PET-OMAD-S (machine-learned potential) predicts that TiZrPb2O6 [I4mm, no. 107] has a unit cell volume of 266.4 Å³ and a number of atoms in the cell of 20.
MACE-MPA-0 (machine-learned potential) predicts that In4AlGaAs4Sb2 [P1] has a unit cell volume (Z = 1) of 354.2 Å³.
r2SCAN+rVV10 gives PaCaK2Se4 [P2/m, no. 10] a unit cell volume of 237.8 Å³, a number of atoms in the cell of 8 and a volume per atom of 29.72 Å³.
revTPSS gives PdSb2 [Pnnm, no. 58] a unit cell volume of 140.1 Å³, a number of formula units Z of 2 and a volume per atom of 23.35 Å³.
DFT-r2SCAN gives CdAl4As3PSe [R3m] a unit cell volume (hexagonal axes, Z = 3) of 699.9 Å³.
DFT-r2SCAN predicts that D019 Cd3Mg has a unit cell volume of 168.2 Å³ and a number of formula units Z of 2.
PET-OMat-S (machine-learned potential) predicts that Be3Mn4S6Se [R3m, no. 160] has a unit cell volume (hexagonal axes) of 801.0 Å³ and a number of atoms in the cell of 42.
DFT-PBE gives MnCo4In [P63mc] a unit cell volume (12 atoms) of 155.6 Å³.
EAM (force field) gives AlZr3 [P63/mmc] a unit cell volume (8 atoms) of 178.7 Å³ and a volume per atom of 22.34 Å³.
DFT-r2SCAN gives GaV2S4 [I4_1/amd, no. 141] a unit cell volume (28 atoms) of 511.0 Å³ and a volume per atom of 18.25 Å³.
DFT (LDA) predicts that RbTiOSe [Pmm2] has a unit cell volume (Z = 1) of 95.08 Å³.
DFT-r2SCAN predicts that BeNi2Ta [Fm-3m, no. 225] has a unit cell volume (Z = 4) of 190.2 Å³.
DFT-r2SCAN gives orthorhombic WP a unit cell volume of 116.4 Å³ and a number of atoms in the cell of 8.
PET-OMat-S (machine-learned potential) gives Co2NiSi6 [P-3m1, no. 164] a unit cell volume of 116.0 Å³ and a number of atoms in the cell of 9.
SCAN0 gives Zn3BeSe4 [I-42m, no. 121] a unit cell volume of 334.7 Å³ and a number of formula units Z of 2.
SCAN predicts that Ag [Fm-3m, no. 225] has a unit cell volume (4 atoms) of 68.16 Å³ and a volume per atom of 17.04 Å³.
DFT-PBE predicts that Be3Ir2Hf [P6/mmm, no. 191] has a unit cell volume of 78.30 Å³, a number of atoms in the cell of 6 and a volume per atom of 13.05 Å³.
DFT-PBEsol predicts that PbSi3C2Ge2 [P3m1] has a unit cell volume (Z = 1) of 129.3 Å³ and a volume per atom of 16.17 Å³.
DFT-r2SCAN gives SiGe [P-3m1] a unit cell volume of 85.38 Å³, a number of formula units Z of 2 and a volume per atom of 21.35 Å³.
DFT-r2SCAN predicts that kyanite (Al2SiO5) [P-1] has a unit cell volume (Z = 4) of 293.4 Å³ and a volume per atom of 9.170 Å³.
r2SCAN+rVV10 predicts that BiHf2 [I4/mmm, no. 139] has a unit cell volume (Z = 4) of 275.8 Å³.
DFT-r2SCAN gives VK2I3F [Immm, no. 71] a unit cell volume of 448.8 Å³ and a number of atoms in the cell of 14.
DFT-PBEsol predicts that half-Heusler BiMgLi has a unit cell volume (12 atoms) of 307.2 Å³ and a volume per atom of 25.60 Å³.
DFT-r2SCAN gives ThCoGe [Pnma] a unit cell volume (Z = 4) of 230.2 Å³.
DFT-HSE06 gives PdW4Si5 [P4/mmm, no. 123] a unit cell volume of 139.8 Å³ and a number of formula units Z of 1.
r2SCAN+rVV10 predicts that Ag4SeS [I41md] has a unit cell volume of 552.0 Å³, a number of atoms in the cell of 24 and a volume per atom of 23.00 Å³.
DFT-r2SCAN gives vacancy-ordered double perovskite PtCs2I6 a unit cell volume of 1548 Å³, a number of atoms in the cell of 36 and a volume per atom of 43.00 Å³.
PBE+D3(BJ) gives 1T-HfS2 [P-3m1, no. 164] a unit cell volume of 64.53 Å³ and a number of atoms in the cell of 3.
DFT-r2SCAN predicts that Hf2NpNa3N6 [C2/m, no. 12] has a unit cell volume of 315.6 Å³, a number of atoms in the cell of 24 and a volume per atom of 13.15 Å³.
BEEF-vdW predicts that ZnAuRhV [I-4m2, no. 119] has a unit cell volume of 120.4 Å³ and a number of atoms in the cell of 8.
DFT-PBEsol predicts that NaGaGeSeS3 [P1] has a unit cell volume (7 atoms) of 172.8 Å³ and a volume per atom of 24.68 Å³.
PET-OMat-S (machine-learned potential) predicts that Nb3Ta3CP5 [R32, no. 155] has a unit cell volume (hexagonal axes) of 668.3 Å³, a number of formula units Z of 3 and a volume per atom of 18.56 Å³.